Task: estimate the r2SCAN result for hexagonal Y$_{3}$Mg$_{3}$AuZn$_{2}$ in P$\bar{6}$2m, No. 189.
Answer: Y 4d contribution to N(E$_{F}$) in states per eV per Y atom 1.60, Au 5d contribution to N(E$_{F}$) in states per eV per Au atom 0.049 and Zn 3d contribution to N(E$_{F}$) in states per eV per Zn atom 0.014

Q: What does r2SCAN+U give for monoclinic GdV$_{2}$O$_{4}$ in C2, No. 5?
A: The magnetization M is 0.00 μB per atom.